DFT results

[r2SCAN] rhombohedral Fr2LiRh3F12 (space group R-3m, #166): cell volume (hexagonal axes) = 848.3 Å³, number of formula units Z = 3, volume per atom = 15.71 Å³
[GFN1-xTB (tight binding)] Si4CGe3 (space group Amm2): cell volume (Z = 2) = 323.0 Å³
[r2SCAN] triclinic IrTe2 (space group P-1, #2): cell volume (Z = 3) = 228.6 Å³
[r2SCAN] monoclinic Se8S (space group C2, #5): cell volume (18 atoms) = 523.1 Å³
[r2SCANh] monoclinic Cu2Pd3F10 (space group P2_1/c, #14): cell volume (30 atoms) = 385.2 Å³
[r2SCAN+rVV10] Ca2BiBr (space group R-3m): cell volume (hexagonal axes) = 386.5 Å³, number of atoms in the cell = 12
[PBEsol] Ca3Pt2Ge3 (space group Cmcm): cell volume = 658.6 Å³, number of atoms in the cell = 32
[PBEsol] rhombohedral ZrSiC2 (space group R3m, #160): cell volume (hexagonal axes) = 157.6 Å³, number of formula units Z = 3, volume per atom = 13.13 Å³
[TM] hexagonal GdIr3Pt2 (space group P6/mmm, #191): cell volume = 103.8 Å³, number of atoms in the cell = 6
[r2SCAN] orthorhombic InTiWN2 (space group Amm2, #38): cell volume (Z = 32) = 2208 Å³
[HSE06] Sc3Pt2Zn (space group P4/mmm): cell volume = 108.5 Å³, number of formula units Z = 1
[vdW-DF-cx] CaRhNi (space group Imma): cell volume = 192.5 Å³, number of formula units Z = 4, volume per atom = 16.04 Å³
[r2SCAN+rVV10] K3CeAc2S6 (space group C2/m): cell volume = 714.7 Å³, number of formula units Z = 2
[PET-OMAD-S (machine-learned potential)] tetragonal Pd2Ag2Zn (space group I4/mmm, #139): cell volume = 150.2 Å³, number of formula units Z = 2
[r2SCAN] rhombohedral Pt3Cu5 (space group R-3m, #166): cell volume (hexagonal axes, 24 atoms) = 316.1 Å³
[SCAN] orthorhombic ThOF2 (space group Pmmn, #59): cell volume = 100.2 Å³, number of atoms in the cell = 8
[r2SCAN] tetragonal Mg3InH2 (space group P4mm, #99): cell volume = 94.92 Å³, number of formula units Z = 1
[SevenNet-0 (machine-learned potential)] K3H2F (space group P-3m1): cell volume (6 atoms) = 130.9 Å³
[r2SCAN] rhombohedral Tl3ScF6 (space group R-3c, #167): cell volume (hexagonal axes, 60 atoms) = 1207 Å³
[PBE] monoclinic InGa2AlO6 (space group Cm, #8): cell volume = 234.2 Å³, number of atoms in the cell = 20, volume per atom = 11.71 Å³
[PBE] trigonal CdSn2Te3 (space group P-3m1, #164): cell volume (Z = 1) = 187.4 Å³, volume per atom = 31.24 Å³
[r2SCAN] orthorhombic NbMoW (space group Imma, #74): cell volume (12 atoms) = 207.1 Å³, volume per atom = 17.26 Å³
[r2SCAN] monoclinic CaSe2 (space group C2/c, #15): cell volume (Z = 4) = 311.4 Å³, volume per atom = 25.95 Å³
[r2SCAN] monoclinic Mg2Zn4S4TeSe (space group Cm, #8): cell volume (Z = 2) = 542.0 Å³
[r2SCAN] triclinic Zr15NbO32 (space group P1, #1): cell volume (48 atoms) = 565.0 Å³
[r2SCAN] Ca2Pt2ZnAl (space group Ibam): cell volume (24 atoms) = 497.8 Å³, volume per atom = 20.74 Å³
[r2SCAN] monoclinic CsHS2O6F2 (space group C2/c, #15): cell volume = 765.6 Å³, number of formula units Z = 4
[PET-OMAD-S (machine-learned potential)] orthorhombic W2MoSe9 (space group Cmmm, #65): cell volume = 753.9 Å³, number of formula units Z = 2
[LDA] rhombohedral Tl2Ga2AlSb5 (space group R3m, #160): cell volume (hexagonal axes, Z = 3) = 929.8 Å³
[PBEsol] monoclinic LaTl5Te4 (space group C2/m, #12): cell volume (20 atoms) = 712.9 Å³
[MACE-MPA-0 (machine-learned potential)] cubic PbHfO3 (space group Pm-3m, #221): cell volume = 71.89 Å³, number of formula units Z = 1
[HSE06] monoclinic Cu2HgSnSe3S (space group Cm, #8): cell volume = 384.3 Å³, number of formula units Z = 2, volume per atom = 24.02 Å³